HfIrSn (F-43m, cubic)
functional: r2SCAN
density: 12.81 g/cm³
cohesive energy: 6.38 eV/atom
states at Fermi level: 1.18 per eV per atom

K4Na2O (I4/mmm)
functional: rev-vdW-DF2
density: 1.21 g/cm³
states at Fermi level: 0.302 per eV per atom

RhIr2Te3Cl3 (C2/m, monoclinic)
functional: r2SCAN+D4
density: 7.57 g/cm³
energy above competing phases: 42 meV/atom

magnesium pyrosulfate (C2/c, monoclinic)
functional: PBE
density: 2.47 g/cm³
energy above competing phases: 13 meV/atom
cohesive energy: 4.57 eV/atom

Fe3RhF12 (R-3c)
functional: r2SCAN+U
density: 4.19 g/cm³
energy above competing phases: 12 meV/atom

Rb2NaMnCl6 (P2_1/c, monoclinic)
functional: PBE+U
density: 2.69 g/cm³

Li25Lu6Ir5 (P4/mmm, tetragonal)
functional: r2SCAN
density: 4.90 g/cm³
energy above competing phases: 19 meV/atom
cohesive energy: 3.09 eV/atom
states at Fermi level: 0.43 per eV per atom

Mo2O5 (Cmmm)
functional: r2SCAN
density: 4.94 g/cm³
cohesive energy: 5.71 eV/atom
states at Fermi level: 0.166 per eV per atom

Th2Al (I4/mcm, tetragonal)
functional: r2SCAN
density: 9.63 g/cm³
energy above competing phases: -6 meV/atom
cohesive energy: 5.41 eV/atom
states at Fermi level: 0.97 per eV per atom
expt.: density = 9.61 g/cm³ (CuAl2 type (C16))

RbNiO3 (P6_3/mmc, hexagonal)
functional: r2SCAN
density: 4.26 g/cm³
cohesive energy: 3.79 eV/atom
states at Fermi level: 0.65 per eV per atom

Ta2S (P-3m1, trigonal)
functional: r2SCAN+rVV10
density: 11.72 g/cm³
energy above competing phases: 250 meV/atom
cohesive energy: 7.08 eV/atom
states at Fermi level: 0.51 per eV per atom

Rb3Pt4Tl3 (Cmmm, orthorhombic)
functional: r2SCAN
density: 9.24 g/cm³
cohesive energy: 3.29 eV/atom
states at Fermi level: 0.28 per eV per atom

LiInI (I4/mmm, tetragonal)
functional: r2SCAN+rVV10
density: 4.96 g/cm³
energy above competing phases: 55 meV/atom
cohesive energy: 2.76 eV/atom
states at Fermi level: 0.12 per eV per atom

Ba2Au (R-3m, rhombohedral)
functional: r2SCAN
density: 5.19 g/cm³
cohesive energy: 3.05 eV/atom
states at Fermi level: 1.00 per eV per atom

Cs4Ag2Te3 (C2/c)
functional: r2SCAN
density: 4.23 g/cm³
cohesive energy: 2.60 eV/atom

chalcopyrite silver aluminum sulfide
functional: r2SCAN
density: 3.90 g/cm³
energy above competing phases: -81 meV/atom
expt.: density = 3.94 g/cm³ (chalcopyrite)